P4/mbm RbAlF4(111) on Fd-3m C(100), fit 2 was studied in r2SCAN+rVV10, where its work of separation equals 0.333 J/m², its shortest distance across equals 2.58 Å and its interface dipole equals -0.421 eV.
P63/mmc Zn(0001) on R-3m GeSb2Te4(0001) was studied in r2SCAN+rVV10 (remark: this method failed a lab check: work of separation), where its work of separation equals 0.48 J/m².
Within r2SCAN+rVV10, a film of KF(100) [Fm-3m] on ZnS(100) [F-43m] is found to have a work of separation of 0.615 J/m², a shortest distance across of 2.05 Å and an interface dipole of -2.28 eV.
Within r2SCAN+rVV10, a film of BaAgP(10-10) [P6_3/mmc] on Ge(100) [Fd-3m] is found to have a work of separation of 1.24 J/m², a shortest distance across of 2.38 Å and an interface dipole of -1.05 eV.
R-3m Ba2NF(01-12) on I41/amd TiO2(101), fit 2 was studied in r2SCAN+rVV10, where its work of separation equals 0.743 J/m² and its shortest distance across equals 2.76 Å.
a film of TiN(100) [Fm-3m] on Rb2Se(111) [Fm-3m] was studied in r2SCAN+rVV10 (remark: this method failed a lab check: work of separation), where its work of separation equals 0.266 J/m².
Within r2SCAN+rVV10, Ni(111)/Si2N2O(010) (remark: this method failed its lab check) is found to have a work of separation of 2.42 J/m², a work of adhesion (at most twice the metal's surface energy) of 2.42 J/m² and a contact angle of 91 degrees.
a film of Hf5Ge3(10-10) [P6_3/mcm] on Bi2GeO5(110) [Cmc2_1] was studied in r2SCAN+rVV10 (remark: this method failed a lab check: work of separation), where its work of separation equals 3.47 J/m².